Calculated properties

Y3NiZn2Al3 in P-62m, (10-10) surface, 6.0 Å film; DFT-HSE06; mean density of states in a window of roughly ±0.2 eV centred on E_F 0.675 states/eV per atom
TiIrGe in P-6m2; HISS; mean density of states in a window of roughly ±0.2 eV centred on E_F 0.454 states/eV per atom; mean Fermi speed 6.194 10⁵ m/s; G_VRH 92.78 GPa; E_Hill 245.8 GPa; ΔE relative to Pnma 35.48 meV per atom; ν_VRH 0.325
Pd2NiSb4 in R-3m; rev-vdW-DF2; mean density of states in a window of roughly ±0.2 eV centred on E_F 0.540 states/eV per atom
SrAuSn in P4/nmm, on the lattice of SrRhSn; DFT-PBEsol (remark: doubtful: the average over energy may be far from the value at the Fermi level itself, and can even change the other way); mean density of states in a window of roughly ±0.2 eV centred on E_F 0.639 states/eV per atom
CaAgCu4 in F-43m; WC; mean density of states in a window of roughly ±0.2 eV centred on E_F 0.483 states/eV per atom
TiCu5 in F-43m, +1% uniaxial deformation along [110]; DFT (LDA); mean density of states in a window of roughly ±0.2 eV centred on E_F 0.708 states/eV per atom
W3Mo in Ama2; DFT-r2SCAN (remark: doubtful); mean density of states in a window of roughly ±0.2 eV centred on E_F 0.326 states/eV per atom
tricopper silicide (Cu3Si) in Fm-3m; DFT-PBEsol; mean density of states in a window of roughly ±0.2 eV centred on E_F 0.224 states/eV per atom; mean Fermi speed 10.89 10⁵ m/s; elastic stiffness c11 158.2 GPa; elastic stiffness c12 167.3 GPa; elastic stiffness c44 97.98 GPa
hexagonal WC in P-6m2; DFT-PBEsol; mean density of states in a window of roughly ±0.2 eV centred on E_F 0.146 states/eV per atom
FePdS2 in P-6m2, -1% uniaxial strain along [0001]; DFT-r2SCAN; mean density of states in a window of roughly ±0.2 eV centred on E_F 0.532 states/eV per atom; mean Fermi speed 3.922 10⁵ m/s; DOS spin polarization near E_F 30.30 %; maximum atom-resolved spin moment 2.569 μ_B
YbNi2Ge2 in I4/mmm, +3% uniaxial deformation along [001]; r2SCAN+rVV10; mean density of states in a window of roughly ±0.2 eV centred on E_F 0.619 states/eV per atom; strain energy E_s 4.982 meV per atom; longitudinal stress in uniaxial tension (+) or compression (−) 3.001 GPa
Sc4Pd3 in R-3m; DFT-HSE06; mean density of states in a window of roughly ±0.2 eV centred on E_F 0.540 states/eV per atom; G_VRH 37.07 GPa; E_Hill 98.45 GPa; elastic stiffness c11 142.6 GPa; elastic stiffness c12 74.30 GPa; elastic stiffness c13 73.98 GPa
ScNiGa5 in P4/mmm; MS1; mean density of states in a window of roughly ±0.2 eV centred on E_F 0.354 states/eV per atom
FeRhNi in I4mm; LDA (VWN); mean density of states in a window of roughly ±0.2 eV centred on E_F 1.438 states/eV per atom; mean Fermi speed 2.851 10⁵ m/s; DOS spin polarization near E_F 14.27 %; maximum atom-resolved spin moment 2.339 μ_B
YAu4Sn in P6/mmm; HSEsol (remark: doubtful: the k-mesh, or the interpolation on it, may be too coarse); mean density of states in a window of roughly ±0.2 eV centred on E_F 0.329 states/eV per atom
YNbGa in P4/nmm, in the unit cell of YNbSi; LAK; mean density of states in a window of roughly ±0.2 eV centred on E_F 0.542 states/eV per atom